{"formula": "WGeSi", "sg": "#63", "xc": "LDA", "volume of the unit cell [Å³]": 167.5, "number of formula units Z": 4}
{"formula": "Y2Rh5Ga2Bi intermetallic", "sg": "#127", "xc": "r2SCAN", "volume of the conventional unit cell [Å³]": 349.4, "number of atoms in the cell": 20}
{"formula": "MgZrNi4 intermetallic", "sg": "#216", "xc": "PBEsol", "cell volume V [Å³]": 311.0, "number of atoms in the cell": 24}
{"formula": "Al2VBO6", "sg": "Pnma", "xc": "r2SCAN+U", "unit cell volume [Å³]": 348.8, "number of atoms in the cell": 40}
{"formula": "PaGe2Si", "sg": "#131", "xc": "r2SCAN", "unit cell volume (8 atoms) [Å³]": 149.1, "volume per atom [Å³]": 18.64}
{"formula": "VOS", "sg": "#65", "xc": "PBEsol", "cell volume [Å³]": 153.7, "number of formula units Z": 4}
{"formula": "La3NiRu intermetallic", "sg": "#59", "xc": "r2SCAN", "volume of the unit cell [Å³]": 260.8, "number of formula units Z": 2, "volume per atom [Å³]": 26.08}
{"formula": "strontium lead telluride Sr4PbTe5", "sg": "#139", "xc": "HSE06", "volume of the unit cell [Å³]": 740.1, "number of formula units Z": 2, "volume per atom [Å³]": 37.00}
{"formula": "SiP2 (silicon diphosphide)", "sg": "#113", "xc": "r2SCAN", "conventional cell volume [Å³]": 126.0, "number of atoms in the cell": 6}
{"formula": "olivine magnesium orthosilicate", "xc": "r2SCAN", "volume of the unit cell [Å³]": 289.2, "number of formula units Z": 4, "volume per atom [Å³]": 10.33}
{"formula": "C9H10P2", "sg": "P21", "xc": "rVV10", "unit-cell volume [Å³]": 455.7, "number of atoms in the cell": 42}
{"formula": "anatase TiO2", "sg": "I41/amd", "xc": "rigid-ion Morse (force field)", "volume of the conventional unit cell [Å³]": 137.0, "number of formula units Z": 4}
{"formula": "Ba2ZnO3", "sg": "Immm", "xc": "MACE-MPA-0 (machine-learned potential)", "cell volume V [Å³]": 218.4, "number of atoms in the cell": 12}
{"formula": "RbLu2F7", "sg": "Pmmn", "xc": "r2SCAN+rVV10", "volume of the conventional unit cell (Z = 2) [Å³]": 254.8}
{"formula": "CsLiCuAgBr4", "sg": "C2", "xc": "PBE0", "cell volume V (Z = 2) [Å³]": 548.1, "volume per atom [Å³]": 34.26}
{"formula": "La5Al3Ge3O18", "sg": "#2", "xc": "HSE06", "cell volume V (58 atoms) [Å³]": 649.0}
{"formula": "HfVSi2O7", "sg": "#5", "xc": "HISS", "unit cell volume (22 atoms) [Å³]": 254.4}
{"formula": "La3CuO2S3", "sg": "Pnma", "xc": "vdW-DF3-opt2", "unit cell volume [Å³]": 681.1, "number of formula units Z": 4}
{"formula": "Ca2Zn4S5Se", "sg": "P3m1", "xc": "r2SCAN", "conventional cell volume [Å³]": 281.9, "number of formula units Z": 1}
{"formula": "YCo4Al", "sg": "Cccm", "xc": "r2SCAN", "volume of the unit cell (24 atoms) [Å³]": 348.7}
{"formula": "Sc2InN3", "sg": "P-3m1", "xc": "LDA", "unit cell volume [Å³]": 68.28, "number of formula units Z": 1}
{"formula": "NiGe (nickel germanide)", "sg": "#198", "xc": "LDA", "unit-cell volume (8 atoms) [Å³]": 98.44, "volume per atom [Å³]": 12.31}
{"formula": "Cu2ScGaO4", "sg": "P-3m1", "xc": "SevenNet-l3i5 (machine-learned potential)", "unit-cell volume (8 atoms) [Å³]": 97.46}
{"formula": "rhodium arsenide RhAs4", "sg": "#1", "xc": "r2SCAN+rVV10", "unit cell volume [Å³]": 1607, "number of formula units Z": 16}
{"formula": "titanium vanadium silicide TiVSi2", "sg": "#65", "xc": "PBE", "unit cell volume [Å³]": 110.5, "number of atoms in the cell": 8, "volume per atom [Å³]": 13.81}
{"formula": "lithium lutetium chloride LiLuCl4", "sg": "#88", "xc": "SCAN", "cell volume [Å³]": 517.2, "number of atoms in the cell": 24}
{"formula": "ordered Mg0.25Cd0.25Zn0.5O", "sg": "#25", "xc": "LDA", "conventional cell volume (8 atoms) [Å³]": 98.96, "volume per atom [Å³]": 12.37}
{"formula": "Mn3Ni7", "sg": "C2/m", "xc": "r2SCAN", "remark": "not the ground state", "unit cell volume (20 atoms) [Å³]": 227.9}
{"formula": "face-centered cubic gold", "xc": "r2SCAN+rVV10", "conventional cell volume [Å³]": 69.43, "number of atoms in the cell": 4, "volume per atom [Å³]": 17.36}
{"formula": "HgCd2SeTe2", "sg": "#156", "xc": "Stillinger-Weber (force field)", "unit cell volume (Z = 1) [Å³]": 190.2, "volume per atom [Å³]": 31.69}
{"formula": "CdB2ZrS3O3", "sg": "#1", "xc": "WC", "volume of the unit cell [Å³]": 163.7, "number of atoms in the cell": 10}
{"formula": "bismuth mercury zirconium oxide Bi16HgZr15O56", "sg": "#1", "xc": "r2SCAN", "unit cell volume [Å³]": 1315, "number of formula units Z": 1}